When tetragonal TiFePd$_{2}$ (I4/mmm, no. 139) is calculated with DFT (LDA) (remark: another spin order may be lower), the magnetic moment is 2.26 μB/formula unit.
We ran DFT-HSE06 on orthorhombic Ba$_{2}$PdSe$_{3}$ (Immm, no. 71) and found that its net magnetic moment is 0.00 μB/formula unit.